Formula, Symmetry, Case, Method, Magnetic moment [μB/atom]
RuYF6 (ruthenium yttrium fluoride), "R-3m, no. 166", on the lattice of RuAuF6, DFT (r2SCAN), 0.12
ordered Hf0.5Zr0.5Se0.5S2.5, "Pm, no. 6", -, DFT (r2SCAN), 0.00
Fe2Be3B, P63/mmc, -, DFT (r2SCAN), 0.78
Na3Np4O12 (sodium neptunium oxide), "C2/c, no. 15", -, DFT (r2SCAN), 0.00
HfFe2Si2 (hafnium iron silicide), "I4/mmm, no. 139", -, DFT (r2SCAN), 0.00
CoSnF6 (cobalt tin fluoride), "R-3, no. 148", -, r2SCAN+SOC, 0.37
Nb-W-Co-Ni compound Nb4W2CoNi, "R-3m, no. 166", -1% biaxial strain in the (0001) plane, r2SCAN+rVV10, 0.32
Ba2NiRhO6 (barium nickel rhodium oxide), "Fm-3m, no. 225", -, r2SCAN+U, 0.00
Ni-V-Sn compound Ni2VSn, "C2/m, no. 12", -, DFT (r2SCAN), 0.00
Zr2O (zirconium oxide), "Pnnm, no. 58", -, DFT (r2SCAN), 0.00
FeTiSbO6, P-31c, -, r2SCAN+U, 0.00
C13H2, "P-1, no. 2", -, r2SCAN+rVV10, 0.00
LiCaMnCl5, C2/c, -, r2SCAN+U+rVV10, 0.00
SrFeTeO6, C2, -, r2SCAN+U, 0.44
SrCaCuO3 (strontium calcium copper oxide), "C2/m, no. 12", -, r2SCAN+U, 0.00
HfVSe4, C2/m, -, r2SCAN+rVV10, 0.19
Ca-Hf-Ni compound CaHf2Ni9, "R-3m, no. 166", -, DFT (r2SCAN), 0.12
GeNi4O8Ti, "F-43m, no. 216", -, r2SCAN+U, 0.00
F2MgMnO8P2V, "P-1, no. 2", -, DFT (r2SCAN), 0.00
Co2IrBr8 (cobalt iridium bromide), "P-1, no. 2", -, r2SCAN+U+rVV10, 0.09
O8PuSe2Sr, "P-1, no. 2", -, DFT (r2SCAN), 0.17
Ga2S3, P-3m1, -, HSE06+D3, 0.00
SmRuGe (samarium ruthenium germanide), "P4/nmm, no. 129", -, N12, 2.01
Fe-Pt-In compound FePt9In2, "P4/mmm, no. 123", -, DFT (r2SCAN), 0.44